ScRu2Al2 (space group P4/mbm) by DFT-r2SCAN → DOS at the Fermi level 0.39 per eV per atom
IrSi64 (space group P-43m) by DFT-r2SCAN → DOS at the Fermi level 0.12 per eV per atom
Ca₄AlSn₃ (space group I4/mcm, tetragonal) by DFT-r2SCAN → DOS at the Fermi level 0.12 per eV per atom
Pd8Cu2Te (space group C2/m) by DFT-r2SCAN → DOS at the Fermi level 0.51 per eV per atom
La₅IrSi₂ (space group Pnma, orthorhombic) by DFT-r2SCAN → DOS at the Fermi level 0.65 per eV per atom
Sc₂RhAu (space group P4/mmm, tetragonal) by DFT-r2SCAN → DOS at the Fermi level 0.58 per eV per atom
Pd₆Cu₅Si (space group Cmmm, orthorhombic) by DFT-r2SCAN → DOS at the Fermi level 0.19 per eV per atom
V₆MnGa (space group Pm-3, cubic) by DFT-r2SCAN → DOS at the Fermi level 0.55 per eV per atom